compound	space group	theory	remark	result
ScYN2	P4/nmm	PBEsol	-	cell volume V 102.8 Å³; number of atoms in the cell 8
In4P2AsSb	R3m	PET-OMat-S (machine-learned potential)	-	volume of the unit cell (hexagonal axes) 711.2 Å³; number of formula units Z 3
LiNbCl6	R-3	PW91	-	cell volume V (hexagonal axes, Z = 3) 621.4 Å³
beta-niobium monohydride	-	PET-MAD-S 1.6 (machine-learned potential)	-	volume of the conventional unit cell (Z = 4) 82.81 Å³
Hg2SnGeP4	I-4	MS-B86bl	-	unit cell volume 386.6 Å³; number of atoms in the cell 16
NaLiPbGeCl6	R3, #146	vdW-DF3-opt2	-	volume of the conventional unit cell (hexagonal axes, Z = 3) 757.8 Å³
SrScPt2Ga2	P-3m1, #164	optB88-vdW	-	conventional cell volume (6 atoms) 124.7 Å³
ordered Sr0.25Ca0.75F2	Pm-3m, #221	PET-OMAD-S (machine-learned potential)	-	unit-cell volume (12 atoms) 167.0 Å³
ordered GaTe0.5Se0.5	P-3m1, #164	PET-MAD-S 1.6+D3(BJ) (machine-learned potential)	-	unit cell volume 218.4 Å³; number of atoms in the cell 8
RbIrS2	P-3m1, #164	PET-MAD-S 1.6 (machine-learned potential)	-	unit cell volume 85.58 Å³; number of atoms in the cell 4
ordered Cs0.5K0.5PbCl3	Amm2, #38	r2SCAN+rVV10	-	cell volume 675.8 Å³; number of atoms in the cell 20; volume per atom 33.79 Å³
Y2Ni4CuGe3	P-4m2	r²SCAN	-	unit cell volume (Z = 1) 155.3 Å³
CuAl3In2Se8	P-4, #81	PBEsol	-	unit-cell volume (14 atoms) 347.2 Å³
Sc2SnTe	P-6m2, #187	r²SCAN	-	cell volume (Z = 1) 105.1 Å³
phosphoryl nitride	I-4m2, #119	r²SCAN	-	unit-cell volume 323.8 Å³; number of formula units Z 8; volume per atom 13.49 Å³
InNbCu4	F-43m, #216	PET-OMat-S (machine-learned potential)	-	conventional cell volume 345.0 Å³; number of formula units Z 4
W4CrFePtCu	Pbcm, #57	r²SCAN	-	volume of the conventional unit cell 934.4 Å³; number of atoms in the cell 64
Pb3Si5	C222, #21	r²SCAN	-	cell volume (Z = 2) 355.0 Å³
NbRh8	I4/mmm, #139	PBEsol	-	volume of the conventional unit cell 249.5 Å³; number of formula units Z 2; volume per atom 13.86 Å³
CaTi2N3	Immm, #71	PBEsol	-	volume of the conventional unit cell (Z = 2) 139.3 Å³
TiSi2O6	C2/c, #15	HSE06	-	unit cell volume (Z = 4) 419.8 Å³
Sc2TiIn3	P4/mmm, #123	PBEsol	-	volume of the conventional unit cell 122.5 Å³; number of atoms in the cell 6
double perovskite NaLa2IrO6	-	r²SCAN	-	unit cell volume 267.6 Å³; number of formula units Z 2; volume per atom 13.38 Å³
MgSc2HfN4	P2/m, #10	r²SCAN	-	volume of the conventional unit cell 89.98 Å³; number of atoms in the cell 8
Te2Se	P63mc	CHGNet 0.3.0+D3(BJ) (machine-learned potential)	doubtful: it relaxed to a cell whose proportions differ from the given one's by over 8%	cell volume V 161.2 Å³; number of formula units Z 2
VNbO4	Cmmm, #65	PBEsol	-	unit cell volume (Z = 2) 129.2 Å³
LiCa2AgI6	R3, #146	AM05	-	volume of the unit cell (hexagonal axes, Z = 3) 1066 Å³; volume per atom 35.52 Å³
ordered ZnSn0.5Si0.5As2	I-4, #82	r²SCAN	-	cell volume V 373.1 Å³; number of atoms in the cell 16
Ca2GaSbO6	C2/m, #12	SevenNet-0+D3(BJ) (machine-learned potential)	-	unit cell volume 233.5 Å³; number of atoms in the cell 20; volume per atom 11.67 Å³
CrSiAs	C2/m	r²SCAN	-	unit-cell volume 170.3 Å³; number of formula units Z 4; volume per atom 14.19 Å³
YZrSn4	F-43m, #216	PBEsol	-	cell volume V 604.4 Å³; number of atoms in the cell 24
Ni8CuRhAl10	I4/mmm	r²SCAN	-	unit cell volume 480.2 Å³; number of formula units Z 2